First-principles data

With r2SCAN meta-GGA, we obtain for intermetallic BaPd4Zn8 (I4/mmm, tetragonal) a n(Ba 5p) per atom summed over filled states of 6.0, a barium 5p band centre (filled states only, Fermi level at zero) of -13.58 eV, a n(Pd 4d) per atom summed over filled states of 9.6, a palladium 4d band centre (filled states only, Fermi level at zero) of -3.37 eV, a n(Zn 3d) per atom summed over filled states of 10 and a zinc 3d band centre (filled states only, Fermi level at zero) of -7.58 eV. With r2SCAN meta-GGA, we obtain for lanthanum nickel copper silicide (La3Ni2Cu2Si4) (Immm, orthorhombic) a n(Cu 3d) per atom summed over filled states of 9.7, a copper 3d band centre (filled states only, Fermi level at zero) of -3.41 eV, a n(Si 3p) per atom summed over filled states of 3.1 and a silicon 3p band centre (filled states only, Fermi level at zero) of -2.77 eV. With r2SCAN meta-GGA, we obtain for intermetallic LaYFe10 (Pmmm, orthorhombic) a n(La 5d) per atom summed over filled states of 2.6, a lanthanum 5d band centre (filled states only, Fermi level at zero) of -2.34 eV, a n(La 4f) per atom summed over filled states of 0.2, a lanthanum 4f band centre (filled states only, Fermi level at zero) of -1.59 eV, a n(Y 4d) per atom summed over filled states of 2.3 and an yttrium 4d band centre (filled states only, Fermi level at zero) of -2.25 eV. Calculations on intermetallic Sn2Bi (Fmmm, orthorhombic) with r2SCAN+rVV10 yield a n(Bi 6p) per atom summed over filled states of 3.1 and a bismuth 6p band centre (filled states only, Fermi level at zero) of -2.93 eV. With r2SCAN meta-GGA, we obtain for intermetallic Sc3Ir4Ga (Pmmm, orthorhombic) a n(Sc 3d) per atom summed over filled states of 1.9, a scandium 3d band centre (filled states only, Fermi level at zero) of -3.22 eV, a n(Ir 5d) per atom summed over filled states of 8.1, an iridium 5d band centre (filled states only, Fermi level at zero) of -3.23 eV, a n(Ga 4s) per atom summed over filled states of 1.1 and a gallium 4s band centre (filled states only, Fermi level at zero) of -8.02 eV. With r2SCAN meta-GGA, we obtain for hexagonal Ti5Si3 a n(Ti 3d) per atom summed over filled states of 3.0, a titanium 3d band centre (filled states only, Fermi level at zero) of -1.67 eV, a n(Si 3p) per atom summed over filled states of 3.2 and a silicon 3p band centre (filled states only, Fermi level at zero) of -3.06 eV. With r2SCAN+rVV10, we obtain for Sb2XeF14 (P-1, triclinic) a n(F 2p) per atom summed over filled states of 5.5 and a normalized first moment of the occupied F 2p projected density of states about the VBM of -2.20 eV. With r2SCAN+rVV10, we obtain for sodium cerium uranium selenide (Na3Ce2USe6) (C2/m, monoclinic) a n(Se 4p) per atom summed over filled states of 4.7 and a normalized first moment of the occupied Se 4p projected density of states about the VBM of -3.16 eV. Calculations on calcium rhodium palladium nitride (Ca2RhPdN) (P4/mmm, tetragonal) with r2SCAN meta-GGA yield a n(Rh 4d) per atom summed over filled states of 8.0, a rhodium 4d band centre (filled states only, Fermi level at zero) of -2.73 eV, a n(Pd 4d) per atom summed over filled states of 9.7, a palladium 4d band centre (filled states only, Fermi level at zero) of -2.15 eV, a n(N 2p) per atom summed over filled states of 4.3 and a nitrogen 2p band centre (filled states only, Fermi level at zero) of -4.53 eV. With r2SCAN meta-GGA, we obtain for indium gallium hafnium fluoride (InGaHfF6) (C2, monoclinic) a n(In 5s) per atom summed over filled states of 1.9, a normalized first moment of the occupied In 5s projected density of states about the VBM of -1.07 eV, a n(In 5p) per atom summed over filled states of 0.4, a normalized first moment of the occupied In 5p projected density of states about the VBM of -4.07 eV, a n(Ga 4s) per atom summed over filled states of 1.8 and a normalized first moment of the occupied Ga 4s projected density of states about the VBM of -1.70 eV. Calculations on lanthanum platinum aluminum silicide (La2Pt4Al3Si) (P-4m2, tetragonal) with r2SCAN meta-GGA yield a n(Al 3p) per atom summed over filled states of 2.1, an aluminum 3p band centre (filled states only, Fermi level at zero) of -3.35 eV, a n(Si 3p) per atom summed over filled states of 2.8 and a silicon 3p band centre (filled states only, Fermi level at zero) of -3.62 eV. With r2SCAN meta-GGA, we obtain for zirconium titanium rhodium antimonide (ZrTiRh2Sb2) (Pm, monoclinic) a n(Zr 4d) per atom summed over filled states of 3.0, a normalized first moment of the occupied Zr 4d projected density of states about the VBM of -2.24 eV, a n(Ti 3d) per atom summed over filled states of 2.8, a normalized first moment of the occupied Ti 3d projected density of states about the VBM of -1.63 eV, a n(Rh 4d) per atom summed over filled states of 8.4 and a normalized first moment of the occupied Rh 4d projected density of states about the VBM of -2.84 eV. Calculations on intermetallic TaCoGa5 (P4/mmm, tetragonal) with r2SCAN meta-GGA yield a n(Ga 4p) per atom summed over filled states of 2.1 and a gallium 4p band centre (filled states only, Fermi level at zero) of -4.78 eV. Calculations on intermetallic La2Y3Rh2 (C2/m, monoclinic) with r2SCAN meta-GGA yield a n(La 5d) per atom summed over filled states of 2.3, a lanthanum 5d band centre (filled states only, Fermi level at zero) of -1.62 eV, a n(La 4f) per atom summed over filled states of 0.2, a lanthanum 4f band centre (filled states only, Fermi level at zero) of -1.76 eV, a n(Y 4d) per atom summed over filled states of 1.9 and an yttrium 4d band centre (filled states only, Fermi level at zero) of -1.66 eV. With r2SCAN meta-GGA, we obtain for La3Ge3Si (Imm2, orthorhombic) a n(Ge 4p) per atom summed over filled states of 2.7, a germanium 4p band centre (filled states only, Fermi level at zero) of -2.85 eV, a n(Si 3p) per atom summed over filled states of 2.7 and a silicon 3p band centre (filled states only, Fermi level at zero) of -3.41 eV. With r2SCAN meta-GGA, we obtain for Ce4OS6 (P63mc, hexagonal) a n(S 3p) per atom summed over filled states of 4.5 and a sulfur 3p band centre (filled states only, Fermi level at zero) of -2.51 eV.